First-principles data

## CdPbSb2 (I-42d)
DFT-PBEsol results
unit-cell volume: 572.7 Å³
number of formula units Z: 4

## AgI (Pnma)
DFT (r2SCAN) results
unit-cell volume: 272.5 Å³
number of formula units Z: 4
volume per atom: 34.06 Å³

## Ga2MoO6 (P21/c)
DFT (r2SCAN) results
unit cell volume (36 atoms): 403.9 Å³
volume per atom: 11.22 Å³

## InGa3Sb3As (Pmm2)
DFT (r2SCAN) results
unit cell volume: 229.8 Å³
number of formula units Z: 1

## BaCu2O2 (I41/amd)
DFT-PBEsol results
conventional cell volume: 320.8 Å³
number of formula units Z: 4

## Fe3Mn2PdNi6 (Pmm2)
MACE-MPA-0 (machine-learned potential) results
volume of the unit cell (12 atoms): 141.6 Å³

## NbVF6 (P1)
r2SCAN+U results
unit cell volume (8 atoms): 115.8 Å³

## TaMoRuPt (Pmmm)
BEEF-vdW results
unit cell volume (Z = 1): 62.87 Å³